Calculated properties

Pb4MgSSe4 (space group #87) was studied in hybrid DFT (HSE06), where its unit cell volume equals 544.3 Å³ and its number of atoms in the cell equals 20.

Within MACE-MPA-0 (machine-learned potential), Li3As2SbO6 (space group #12) is found to have a unit cell volume of 293.2 Å³ and a number of atoms in the cell of 24.